Simulation summary

compound & space group & system & functional & remark & result \\
\hline
beta-sodium gallate & - & free carriers (electrons) & r²SCAN with spin–orbit coupling & - & absolute Seebeck coefficient S(T = 600 K) at doping level N = 1e+18 cm⁻³ -456 uV/K; absolute Seebeck coefficient S(T = 600 K) at doping level N = 1e+19 cm⁻³ -262 uV/K; absolute Seebeck coefficient S(T = 600 K) at doping level N = 1e+20 cm⁻³ -99 uV/K \\
CsRbH2 (cesium rubidium hydride) & P4/mmm, No. 123 & - & r²SCAN+rVV10 & - & E(VB) − E(VB−1) 0.21 eV \\
Ti-V compound TiV & P4/nmm, No. 129 & - & r²SCAN & - & mean atomic volume 15.8 A^3/atom \\
Ca-La-Rh-Co compound CaLaRhCo & Amm2, No. 38 & - & PBEsol & - & frequency of the lowest Γ-point optical mode (negative values denote imaginary frequencies) 63.10 cm⁻¹ \\
delafossite silver aluminate & R-3m, No. 166 & Fe on the Al site (FeAl), in equilibrium with the host's decomposition products & r²SCAN with HSE06 band edges & - & charge-state -1 formation energy (EF at the VB maximum) 3.18 eV \\
ErOsIr & Imma & (121) surface & r²SCAN & - & γ_surf 2.32 J/m2 \\
Mo2P & P21/m & - & r²SCAN & - & CIELAB lightness L* 81; CIELAB red-green coordinate a* 0.00; CIELAB b* (+ yellow, − blue) 1; CIELAB chroma C* 1 \\
RbCuPdSe5 (rubidium copper palladium selenide) & P21/m, No. 11 & free carriers (electrons) & r²SCAN with spin–orbit coupling & The undoped crystal's own electrons and holes change the coefficient by 10 μV/K or more up to 10¹⁸ per cm³ at 900 K, and the second set's often at heavier doping and lower temperature too. Those values hang on the gap, and on giving electrons and holes the same relaxation time. r2SCAN usually makes a gap too narrow. HSE06 gives these bands a gap of 1.75 eV & absolute Seebeck coefficient S(T = 300 K) at doping level N = 1e+18 cm⁻³ -569 uV/K; absolute Seebeck coefficient S(T = 300 K) at doping level N = 1e+19 cm⁻³ -371 uV/K; absolute Seebeck coefficient S(T = 300 K) at doping level N = 1e+20 cm⁻³ -180 uV/K; absolute Seebeck coefficient S(T = 300 K) at doping level N = 1e+21 cm⁻³ -48 uV/K \\
As8Te9 & R-3m, No. 166 & - & r²SCAN+rVV10 & - & electronic density of states N(EF) with SO coupling 0.03 per eV per atom \\
Na3PaO4 (sodium protactinium oxide) & Fmmm, No. 69 & - & r²SCAN shifted to the HSE06 gap with spin–orbit coupling & - & static refractive index n(0) 1.77; ε∞ 3.14; real part of the complex refractive index at 589 nm 1.80; long-wavelength birefringence 0.107; Δn at 589 nm 0.111; Abbe value 44 \\
stannite SnCdCu2Te4 & - & C at an interstitial site (C(i)) & the study of a defect (r²SCAN+rVV10, against HSE06's band edges) & - & E_f(defect) at EF = (EV + EC)/2 for the most favorable chemical potentials 4.58 eV; midgap interstitial formation energy E_form relative to the elemental phase 4.58 eV \\
Zr3Te2 (zirconium telluride) & I4/mmm, No. 139 & - & r²SCAN+D4 & - & density 6.75 g/cm3; energy relative to the most stable decomposition products 37 meV atom⁻¹; density of states at the Fermi energy 0.37 per eV per atom \\
V-Pd compound V3Pd2 & I4/mmm, No. 139 & - & BEEF-vdW & - & formation energy from the elements -0.20 eV atom⁻¹ \\
Li16BeCl18 & C222 & temperature: 300 & Boltzmann equation in r²SCAN & - & mean phonon thermal conductivity at 300 K calculated with the r2SCAN functional 4.9 W/m·K; average phonon linewidth-to-frequency ratio at 300 K from the Boltzmann transport equation with r2SCAN 2.60 %; relative coherence contribution to the lattice thermal conductivity at 300 K (BTE, r2SCAN) 12.00 % \\
Y-Pd-Ag compound YPd2Ag4 & I4/mmm, No. 139 & - & PET-OMAD-S (machine-learned potential) & - & mean atomic volume 17.7 A^3/atom \\
LiInPaBr6 (lithium indium protactinium bromide) & P-31c, No. 163 & - & r²SCAN+rVV10 shifted to the HSE06 gap & - & direct optical absorption onset E_onset at 1 μm⁻¹ 4.24 eV; theoretical optical absorption onset relative to Eg 1.17 eV; direct optical absorption onset E_onset at 10 μm⁻¹ 4.46 eV; direct absorption coefficient at 589 nm 0.00 per μm; η_max of an ideal 0.5 μm thick solar cell (direct transitions only) 0.5 % \\